First-principles data

LaZn2GaAl (Imm2); MACE-MPA-0 (machine-learned potential); conventional cell volume: 201.1 Å³; number of formula units Z: 2; volume per atom: 20.11 Å³
Zr3Ta5N6 (C2/m); DFT-r2SCAN; conventional cell volume: 349.1 Å³; number of formula units Z: 2; volume per atom: 12.47 Å³
As2S2Se (P21/c); r2SCAN+D3(BJ); conventional cell volume: 482.3 Å³; number of formula units Z: 4
NaLi3NpO5 (Cm); MACE-MPA-0 (machine-learned potential); conventional cell volume: 226.1 Å³; number of atoms in the cell: 20
Co3Pt2Ni3 (R3m); PET-OMat-S (machine-learned potential); conventional cell volume (hexagonal axes, Z = 3): 295.9 Å³
AlInGa2O4F4 (Amm2); DFT-r2SCAN; conventional cell volume: 288.8 Å³; number of formula units Z: 2; volume per atom: 12.03 Å³
In2SiS5 (Pc); r2SCAN+rVV10; conventional cell volume (64 atoms): 1571 Å³; volume per atom: 24.55 Å³
vacancy-ordered double perovskite cesium hexachloroplatinate (Fm-3m); r2SCAN+SOC; conventional cell volume: 1106 Å³; number of atoms in the cell: 36
Sm2Cr3Ge5 (C2/c); DFT-PBE; conventional cell volume (40 atoms): 732.8 Å³
rock-salt barium selenide (Fm-3m); DFT-PBEsol; conventional cell volume (Z = 4): 281.0 Å³; volume per atom: 35.12 Å³
Rb2Tl2Hf5O12 (P-3); r2SCAN+rVV10; conventional cell volume (Z = 1): 332.4 Å³
NaCrCl3 (Pnma); r2SCAN+rVV10; conventional cell volume (20 atoms): 421.8 Å³
MgZrIrAl (F-43m); TM; conventional cell volume: 261.9 Å³; number of formula units Z: 4; volume per atom: 16.37 Å³
Y2Au3Sn2 (R-3m); DFT-r2SCAN; conventional cell volume (hexagonal axes, Z = 6): 940.8 Å³
Mn3FePd2 (P4/mmm); DFT-PBEsol; conventional cell volume: 77.99 Å³; number of formula units Z: 1
Y3Cu4Al2 (C2/m); DFT-PBEsol; conventional cell volume: 334.5 Å³; number of atoms in the cell: 18; volume per atom: 18.58 Å³
4H-silver; EAM (force field); conventional cell volume: 68.64 Å³; number of atoms in the cell: 4; volume per atom: 17.16 Å³
LaHgGa2Al4 (P4/mmm); vdW-DF-C09; conventional cell volume (Z = 1): 163.0 Å³
CuSn (Pnma); DFT-r2SCAN; conventional cell volume (Z = 4): 149.0 Å³
SnGe5SeTe5 (Cm); DFT-r2SCAN; conventional cell volume (24 atoms): 675.8 Å³
Ir5Au (P4/mmm); DFT-PBEsol; conventional cell volume (Z = 1): 87.23 Å³
rhombohedral antimony; PBE+D4; conventional cell volume (hexagonal axes): 178.1 Å³; number of atoms in the cell: 6; volume per atom: 29.69 Å³
Ba2IrPdIn4 (Amm2); DFT-r2SCAN; conventional cell volume (Z = 2): 427.7 Å³
RuCoAl2 (P4/mmm); DFT-PBEsol; conventional cell volume (4 atoms): 49.18 Å³
SmCuGa3 (I-4m2); MACE-MPA-0 (machine-learned potential); conventional cell volume (10 atoms): 183.7 Å³
Li3Eu2NbN4 (C2/c); DFT-r2SCAN; conventional cell volume (Z = 4): 550.8 Å³; volume per atom: 13.77 Å³
Ta6TeS3 (Amm2); rVV10; conventional cell volume: 397.7 Å³; number of formula units Z: 2
Cu3Ag (P-6m2); r2SCAN+rVV10; conventional cell volume (Z = 1): 51.89 Å³
ScHf2In2N2 (R-3m); DFT-r2SCAN; conventional cell volume (hexagonal axes, 21 atoms): 343.1 Å³
ordered In0.75Ga0.25Se (Cmmm); MACE-MPA-0 (machine-learned potential); conventional cell volume: 406.4 Å³; number of atoms in the cell: 16
Ti3Ir2Pt (P4/mmm); mBEEF; conventional cell volume (Z = 1): 88.18 Å³
SnSi5Ge6 (P3m1); SevenNet-l3i5 (machine-learned potential); conventional cell volume: 278.5 Å³; number of atoms in the cell: 12; volume per atom: 23.20 Å³